Calculated properties

tetragonal Pd2InTi [P4/mmm] by PBEsol+DMFT -> electronic heat capacity coefficient γ 6.500 mJ/(mol K²)
tetragonal TiCoIrPt [P4222] by PBEsol+DMFT -> electronic heat capacity coefficient γ 50.68 mJ/(mol K²)
CsKMoBr6 [F-43m] by PBEsol+DMFT -> electronic heat capacity coefficient γ 127.53 mJ/(mol K²)
tetragonal TiRuPtAl [I-4m2] by PBEsol+DMFT -> electronic heat capacity coefficient γ 2.708 mJ/(mol K²)
monoclinic Co2Cu3Ni3 [Pm] by PBEsol+DMFT -> electronic heat capacity coefficient γ 149.84 mJ/(mol K²)
cubic NbW3 [Fm-3m] by PBEsol+DMFT -> electronic heat capacity coefficient γ 3.672 mJ/(mol K²)
tetragonal Sc3CoIn2 [P4/mmm], (110) surface plane, 9.0 Å thin film by PBEsol+DMFT -> electronic heat capacity coefficient γ 16.902 mJ/(mol K²)
tetragonal La4Pd2Zn2BC [I4/mmm], uniaxial strain ∥ [100]: -2.4% by PBEsol+DMFT -> electronic heat capacity coefficient γ 14.45 mJ/(mol K²)
hexagonal CoSi [P63/mmc] by PBEsol+DMFT -> electronic heat capacity coefficient γ 2.764 mJ/(mol K²); vs expt.: CoSi (P213): Sommerfeld coefficient 1.3 mJ/(mol K²)
trigonal CoPt [P-3m1], (0001) in-plane biaxial strain of +1% by PBEsol+DMFT -> electronic heat capacity coefficient γ 48.96 mJ/(mol K²)
Zr2CrAu [P4/mmm], on the lattice of Zr2MoAu by PBEsol+DMFT -> electronic heat capacity coefficient γ 13.992 mJ/(mol K²)
cubic IrCo3 [Pm-3m], at the lattice parameters of IrPd3 by PBEsol+DMFT -> electronic heat capacity coefficient γ 213.72 mJ/(mol K²)
tetragonal YTiPt6 [P4/mmm] by PBEsol+DMFT -> electronic heat capacity coefficient γ 8.528 mJ/(mol K²)
ScRuIn5 [P4/mmm] by PBEsol+DMFT -> electronic heat capacity coefficient γ 7.385 mJ/(mol K²)
tetragonal CoNi2Ga [P4/mmm], uniaxial strain ∥ [001]: -1% by PBEsol+DMFT -> electronic heat capacity coefficient γ 76.80 mJ/(mol K²)
tetragonal Mn2FeCoC4 [I-4], uniaxial strain ∥ [001]: -1.2% by PBEsol+DMFT -> electronic heat capacity coefficient γ 31.800 mJ/(mol K²)
trigonal Ni2CoCuIn2 [P3m1], (0001) in-plane biaxial strain of -1.5% by PBEsol+DMFT -> electronic heat capacity coefficient γ 17.532 mJ/(mol K²)
orthorhombic Cr3Co [Cmcm], (001) surface plane, 4.0 Å thin film by PBEsol+DMFT -> electronic heat capacity coefficient γ 31.504 mJ/(mol K²)
tetragonal TiMnSb [P4/nmm], (100) surface plane, 6.1 Å thin film by PBEsol+DMFT -> electronic heat capacity coefficient γ 24.855 mJ/(mol K²)
monoclinic YHfFe2CGe2 [Cm] by PBEsol+DMFT -> electronic heat capacity coefficient γ 10.787 mJ/(mol K²)
rhombohedral PtNi [R-3m], at the lattice parameters of CuNi by PBEsol+DMFT -> electronic heat capacity coefficient γ 12.864 mJ/(mol K²); vs expt.: unstrained Pt0.5Ni0.5 (alloy, disordered fcc, Fm-3m): Sommerfeld coefficient 12.81 mJ/(mol K²) (polycrystal, disordered, low-temperature specific heat)
Hf15Ru [Pm-3m] by PBEsol+DMFT -> electronic heat capacity coefficient γ 52.99 mJ/(mol K²)
trigonal NbPt2SSe5 [P3m1] by PBEsol+DMFT -> electronic heat capacity coefficient γ 8.100 mJ/(mol K²)
hexagonal NiInBi [P63mc] by PBEsol+DMFT -> electronic heat capacity coefficient γ 4.578 mJ/(mol K²)
tetragonal Sr2Co2GaGe [P4mm] by PBEsol+DMFT -> electronic heat capacity coefficient γ 11.784 mJ/(mol K²)
rhombohedral perovskite LaCuO3 by PBEsol+DMFT -> electronic heat capacity coefficient γ 3.665 mJ/(mol K²)
Sc3CoRh2Pt6 [C2/m], -3.6% biaxial strain in the (001) plane by PBEsol+DMFT -> electronic heat capacity coefficient γ 49.31 mJ/(mol K²)
orthorhombic Ta6VFe [Cmmm] by PBEsol+DMFT -> electronic heat capacity coefficient γ 22.880 mJ/(mol K²)
ZnRhCo2C [P4/mmm] by PBEsol+DMFT -> electronic heat capacity coefficient γ 26.030 mJ/(mol K²)
tetragonal TaVSi2P2 [P4mm] by PBEsol+DMFT -> electronic heat capacity coefficient γ 4.014 mJ/(mol K²)
cubic TiWMn4 [F-43m] by PBEsol+DMFT -> electronic heat capacity coefficient γ 32.928 mJ/(mol K²)
orthorhombic Pt3Ni3Mg2 [Pmmm] by PBEsol+DMFT -> electronic heat capacity coefficient γ 53.504 mJ/(mol K²)